Computed values

Formula, Space group, System, Theory, Remark, Result
VFePt, Cmcm, -, r²SCAN, -, mean atomic volume 13.8 Å³ per atom
La2YAg2, P4/mbm, -, r²SCAN, "metallic, and in good metals electrons carry most of the heat", bulk/shear modulus ratio 4.18; longitudinal sound velocity vL 3.19 km s⁻¹; S-wave velocity VS 1.36 km s⁻¹; average elastic wave velocity vm 1.54 km s⁻¹; TD 149 K; minimum phonon thermal conductivity 0.35 W/(m K)
BaMg3P4O14, No. 14, -, r²SCAN, -, hole effective mass at 16° from [101] 4.3 mₑ; hole effective mass at 2° from [10−1] 12 mₑ; b-axis hole effective mass 17 mₑ
Mg23Nd6C, No. 225, -, r²SCAN, -, modulus of rigidity (G) 26.0 GPa; Young modulus 64.8 GPa; Poisson ratio 0.25; theoretical density 3.21 g/cm³; bulk modulus B 42.5 GPa; AU 0.85
CsMnC3N3, No. 225, 600 K, r²SCAN, -, cubic anharmonicity of the forces at classical thermal amplitudes as a percentage of the harmonic term 21
RhFe2O6, No. 136, -, r2SCAN+U, -, solar energy absorption of an opaque layer 61 %; luminous transmittance of a 10 nm thick film 45 %; bandwidth of hyperbolic dispersion 0.00 eV; mean interband ε″ (800–2500 nm) 17
ZnAuAgCu, No. 119, -, r²SCAN, -, interband contribution to ε2 at 3 eV 6.0; interband contribution to ε2 at 5 eV 4.4
Al2Ir3Mo, No. 123, -, r²SCAN, -, modulus of rigidity (G) 166 GPa; Young modulus 416 GPa; Poisson ratio 0.25; theoretical density 14.5 g/cm³; bulk modulus B 279 GPa; AU 0.17
CrMg30CaO32, No. 123, -, r2SCAN+U, -, magnitude of CQ(Cr) 34.5 MHz; highest pure quadrupole resonance frequency of chromium 17.2 MHz
D022 vanadium trialuminide, -, -, r2SCAN+D3(BJ)-ATM, -, electronic density of states near the Fermi level (within about 0.4 eV) 0.246 states/eV per atom
Al2TeSe2, No. 109, -, r2SCAN+rVV10, -, m* of holes parallel to the (001) plane 1.9 mₑ; hole effective mass along [001] 4.6 mₑ
Sr2SnO2S2, C2/m, at 300 K, r²SCAN, -, phononic part of the thermal conductivity for heat flow along the crystallographic a axis 3.5 W/(m K); κL along b 4.3 W/(m K); κL along c 3.3 W/(m K)
NiCo2Sc3, No. 123, -, r²SCAN, -, position of the reflectivity dip 560 nm; dip reflectivity R_dip 41 %
Zn3La4Sb8, No. 121, -, r2SCAN+rVV10, -, position of the reflectivity dip 630 nm; dip reflectivity R_dip 41 %
In2TaTi3C2, No. 156, -, r²SCAN, -, mean atomic volume 15.1 Å³ per atom
ZnTe(110)/cubic CdS(110) heterostructure, -, -, r2SCAN+rVV10 with dielectric-dependent hybrid r2SCAN band edges, -, valence band offset (ZnTe relative to CdS) 1.45 eV
BiSnSr4, No. 123, -, r²SCAN, -, average net Bader charge per Sr atom 1.29 e; average net Bader charge per Sn atom -2.82 e; average net Bader charge per Bi atom -2.33 e
NaRbPoCl6, No. 149, -, r2SCAN+rVV10, -, splitting of the top two valence bands 0.28 eV
Pt2PdSc4, No. 166, -, r²SCAN, -, unscreened Drude plasma energy 3.41 eV; minimum unscreened ħω_p over polarizations 3.26 eV; energy of the lowest-lying plasmon 11.75 eV; −ε′/ε″ (633 nm) 0.32; solar energy absorption of an opaque layer 47 %; luminous transmittance of a 10 nm thick film 43 %
BiIrTi, No. 216, -, r²SCAN, -, single-crystal elastic constant C11 224 GPa; single-crystal elastic constant C12 115 GPa; single-crystal elastic constant C44 50.1 GPa
Ir7Zr, No. 225, +2% uniaxial deformation along [110], GFN1-xTB (tight binding), -, mean atomic volume 16.6 Å³ per atom
In2ZnTe3Se, No. 1, "Sn_In, site 1a: 0.24 0.76 0.48", DD-RSH-CAM, -, ε(0/1+) − Ev 1.32 eV; Ec − ε(0/1+) 0.57 eV; ε(1-/0) − Ev 1.44 eV; Ec − ε(1-/0) 0.46 eV
Zn9Pd3Sr, No. 12, -, r²SCAN, -, "unscreened plasma frequency 4.92 eV; Fermi-surface rms average of vF 6.34 ×10⁵ m/s; ρλ 14.3 ×10⁻¹⁶ Ω m²; minimum plasma energy ħω_p 4.36 eV; ωp,max 5.49 eV; electrical resistivity times electron mean free path (ρ·λ) for transport along the best axis 11.9 ×10⁻¹⁶ Ω m²"
Cu2VNbGe4, No. 99, -, PET-OMAD-S (machine-learned potential), -, lowest optical phonon frequency at Γ (imaginary shown as negative) 100.8 cm-1